Simulation summary

At the r2SCAN+rVV10 level, Ag2AsCl5 (space group P1, triclinic) shows a hull distance of 60 meV atom⁻¹, an E_coh per atom of 2.72 eV/atom and a D_calc of 3.99 g/cc.

According to r2SCAN meta-GGA, Ca3La2Pd2 (space group C2/m) has a Ca 3d projected DOS at the Fermi level (states/eV per Ca atom) of 0.51, a La 5d projected DOS at the Fermi level (states/eV per La atom) of 1.68, a La 4f projected DOS at the Fermi level (states/eV per La atom) of 0.11 and a Pd 4d projected DOS at the Fermi level (states/eV per Pd atom) of 0.13.

At the r2SCAN meta-GGA level, 6H hexagonal perovskite MoCr2Ba3O9 shows a formation energy of -2.78 eV/atom.

At the HSE06 hybrid DFT level, Sr2Pt(OH)8 (space group P21/c) shows a computed E_g of 4.58 eV.